{"compound": "Cu3FeS4", "space_group": "I-42m", "method": "r²SCAN", "Cu 3d orbital occupancy per atom": 9.6, "mean energy of the filled copper 3d states measured from the Fermi level [eV]": -2.47, "Fe 3d orbital occupancy per atom": 6.2, "mean energy of the filled iron 3d states measured from the Fermi level [eV]": -3.84, "S 3p orbital occupancy per atom": 4.9, "mean energy of the filled sulfur 3p states measured from the Fermi level [eV]": -3.66}
{"compound": "La3RhPd2", "space_group": "No. 65", "method": "r²SCAN", "La 5d orbital occupancy per atom": 2.1, "mean energy of the filled lanthanum 5d states measured from the Fermi level [eV]": -2.46, "La 4f orbital occupancy per atom": 0.2, "mean energy of the filled lanthanum 4f states measured from the Fermi level [eV]": -2.16, "Rh 4d orbital occupancy per atom": 8.4, "mean energy of the filled rhodium 4d states measured from the Fermi level [eV]": -2.32}
{"compound": "half-Heusler ThPtSn", "method": "r²SCAN", "Th 6d orbital occupancy per atom": 2.8, "band center ε_6d − E_VBM of occupied Th states [eV]": -2.29, "Th 5f orbital occupancy per atom": 0.5, "band center ε_5f − E_VBM of occupied Th states [eV]": -2.19, "Pt 5d orbital occupancy per atom": 8.8, "band center ε_5d − E_VBM of occupied Pt states [eV]": -3.41}
{"compound": "Li6Zr2O7", "space_group": "No. 15", "method": "r²SCAN", "Zr 4d orbital occupancy per atom": 1.9, "band center ε_4d − E_VBM of occupied Zr states [eV]": -2.84, "O 2p orbital occupancy per atom": 5.2, "band center ε_2p − E_VBM of occupied O states [eV]": -1.67}
{"compound": "Pd6InGe", "space_group": "No. 123", "method": "r²SCAN", "Ge 4s orbital occupancy per atom": 1.5, "mean energy of the filled germanium 4s states measured from the Fermi level [eV]": -8.36, "Ge 4p orbital occupancy per atom": 2.4, "mean energy of the filled germanium 4p states measured from the Fermi level [eV]": -4.34}
{"compound": "MnRh3", "space_group": "Pm-3m", "method": "r²SCAN", "Mn 3d orbital occupancy per atom": 5.5, "mean energy of the filled manganese 3d states measured from the Fermi level [eV]": -2.75, "Rh 4d orbital occupancy per atom": 8.3, "mean energy of the filled rhodium 4d states measured from the Fermi level [eV]": -2.78}
{"compound": "Rb3Hg2Cl5F2", "space_group": "No. 139", "method": "r2SCAN+rVV10", "F 2p orbital occupancy per atom": 5.8, "band center ε_2p − E_VBM of occupied F states [eV]": -2.29}
{"compound": "ScHfFe2Al4", "space_group": "No. 6", "method": "r²SCAN", "Al 3p orbital occupancy per atom": 2.4, "mean energy of the filled aluminum 3p states measured from the Fermi level [eV]": -3.00}
{"compound": "Mg7In2Ga", "space_group": "P3m1", "method": "r²SCAN", "Ga 4p orbital occupancy per atom": 3.9, "mean energy of the filled gallium 4p states measured from the Fermi level [eV]": -2.32}
{"compound": "La2PtGe2", "space_group": "No. 12", "method": "r²SCAN", "Ge 4s orbital occupancy per atom": 1.4, "mean energy of the filled germanium 4s states measured from the Fermi level [eV]": -8.67, "Ge 4p orbital occupancy per atom": 2.9, "mean energy of the filled germanium 4p states measured from the Fermi level [eV]": -2.60}
{"compound": "Rb2Hg2SnI4", "space_group": "No. 139", "method": "r2SCAN+rVV10", "Sn 5p orbital occupancy per atom": 2.1, "I 5p orbital occupancy per atom": 5.5, "mean energy of the filled iodine 5p states measured from the Fermi level [eV]": -2.83}
{"compound": "Pd3Cu4Au", "space_group": "No. 123", "method": "r²SCAN", "Pd 4d orbital occupancy per atom": 9.5, "mean energy of the filled palladium 4d states measured from the Fermi level [eV]": -2.56, "Cu 3d orbital occupancy per atom": 9.8, "mean energy of the filled copper 3d states measured from the Fermi level [eV]": -2.15, "Au 5d orbital occupancy per atom": 9.8, "mean energy of the filled gold 5d states measured from the Fermi level [eV]": -4.74}